Calculated properties

Calculations on K$_{2}$OsBr$_{6}$ (space group P2$_{1}$/c) with r2SCAN+rVV10 yield a unit cell volume of 533.5 Å³ and a number of formula units Z of 2. With vdW-DF, we obtain for ZnHg$_{3}$S$_{4}$ (space group P-43m) a conventional cell volume of 213.1 Å³ and a number of formula units Z of 1. Calculations on Heusler Co$_{2}$FeGe with r2SCAN meta-GGA yield a volume of the unit cell of 185.3 Å³ and a number of atoms in the cell of 16. With r2SCAN meta-GGA, we obtain for LaYO$_{2}$ (space group R-3m) a volume of the unit cell (hexagonal axes, Z = 3) of 251.3 Å³. Calculations on Pb$_{2}$SeTe (space group I4$_{1}$/amd) with SevenNet-0 (machine-learned potential) yield a unit cell volume of 525.7 Å³, a number of formula units Z of 4 and a volume per atom of 32.85 Å³. Calculations on Nb8Co4SnSb3 (space group Cm) with DFT (PBEsol) yield a unit-cell volume (32 atoms) of 548.5 Å³. Calculations on Al$_{2}$VO$_{4}$ (space group Imma) with r2SCAN meta-GGA yield a volume of the unit cell of 267.4 Å³ and a number of formula units Z of 4. With r2SCAN+rVV10, we obtain for Al$_{2}$S$_{2}$IBr (space group Cm) a unit cell volume of 338.6 Å³ and a number of atoms in the cell of 12.